r²SCAN run on orthorhombic Cu1 Ga3 Ti2 [Fmmm, no. 69] finished: wavelength at the reflectance minimum = 510 nm, reflectance at the dip = 42 %
r²SCAN run on G-phase Ti6Ni16Si7 finished: wavelength at the reflectance minimum = 430 nm, reflectance at the dip = 50 %
r²SCAN run on hexagonal Au6 Ge3 La2 [P-62m, no. 189] finished: wavelength at the reflectance minimum = 480 nm, reflectance at the dip = 44 %
r²SCAN run on tetragonal Ag1 Hf4 In5 [P4/mmm, no. 123] finished: wavelength at the reflectance minimum = 490 nm, reflectance at the dip = 49 %
r²SCAN run on tetragonal Hf2 Sb3 Zn1 [P-4m2, no. 115] finished: wavelength at the reflectance minimum = 550 nm, reflectance at the dip = 40 %
r²SCAN run on tetragonal Ir5 Sc1 Y4 [P4/mmm, no. 123] finished: wavelength at the reflectance minimum = 450 nm, reflectance at the dip = 30 %
r²SCAN run on cubic Co3 Mg3 Si8 [F-43m, no. 216] finished: wavelength at the reflectance minimum = 580 nm, reflectance at the dip = 47 %
r²SCAN run on cubic Ag1 Ca2 Sn1 [Fm-3m, no. 225] finished: wavelength at the reflectance minimum = 550 nm, reflectance at the dip = 47 %
r²SCAN run on hexagonal Ga1 Li4 Mg1 [P6/mmm, no. 191] finished: wavelength at the reflectance minimum = 400 nm, reflectance at the dip = 35 %
r²SCAN run on cubic Mg3 Rh1 Sr1 [Pm-3m, no. 221] finished: wavelength at the reflectance minimum = 500 nm, reflectance at the dip = 38 %
r²SCAN run on monoclinic Au3 La1 Pd9 [C2/m, no. 12] finished: wavelength at the reflectance minimum = 420 nm, reflectance at the dip = 51 %
r²SCAN run on cubic Pd1 Y1 Zn4 [F-43m, no. 216] finished: wavelength at the reflectance minimum = 400 nm, reflectance at the dip = 39 %
r²SCAN run on tetragonal Ag4 Sb1 Se5 [I4/m, no. 87] finished: wavelength at the reflectance minimum = 610 nm, reflectance at the dip = 33 %
r2SCAN+rVV10 run on monoclinic Ge1 La6 P2 S3 [C2/m, no. 12] finished: wavelength at the reflectance minimum = 610 nm, reflectance at the dip = 21 %
r²SCAN run on rhombohedral C4 N3 O1 Zr8 [R-3m, no. 166] finished: wavelength at the reflectance minimum = 480 nm, reflectance at the dip = 17 %
r²SCAN run on rhombohedral Ca2 Mg3 Rh1 [R-3m, no. 166] finished: wavelength at the reflectance minimum = 620 nm, reflectance at the dip = 57 %